[bond-order (force field)] zinc-blende CdSe (space group F-43m): cell volume (8 atoms) = 220.8 Å³
[r²SCAN] MgHg₃S₄ (space group R3m): cell volume (hexagonal axes) = 605.5 Å³, number of formula units Z = 3